crystal  space group  case  theory  result
monoclinic C₁₀H₁₂ClNO₃  P2₁, #4  -  r²SCAN+rVV10  stiffness matrix element C11 25.3 GPa; stiffness matrix element C12 10.5 GPa; stiffness matrix element C13 14.7 GPa; stiffness matrix element C22 15.7 GPa; stiffness matrix element C23 11.0 GPa; stiffness matrix element C33 33.0 GPa
cubic AgBC₄N₄  P-43m, #215  under biaxial strain of -0.8% in the (001) plane  GAM  median energy of optical transitions 7.745 eV; E_strain 0.007 meV atom⁻¹; avg. in-plane stress (+ = tension) -0.069 GPa
hexagonal MnCo₅  P-62m, #189  -  r2SCAN meta-GGA  ρλ figure of merit along the worst transport axis 9.77 ×10⁻¹⁶ Ω m²; spin polarisation of the current 69 %
BaNi5Si2  Immm  -  r2SCAN meta-GGA  ΔHf -0.32 eV per atom